We ran r²SCAN on CaAg2Si2 (space group P4/nmm) and found that its E_hull is 157 meV per atom, its crystal binding energy relative to isolated atoms is 3.58 eV/atom, its Fermi-level density of states is 0.36 per eV per atom, its bare linear specific-heat coefficient γb is 4.30 mJ/(mol K²) and its mass per unit volume is 5.37 g/cm3.
We ran r²SCAN on Ga₃Sc₂Ca (space group P4/mmm, no. 123) and found that its E_hull is 56 meV per atom, its crystal binding energy relative to isolated atoms is 3.69 eV/atom, its Fermi-level density of states is 0.55 per eV per atom, its bare linear specific-heat coefficient γb is 7.80 mJ/(mol K²) and its mass per unit volume is 4.62 g/cm3.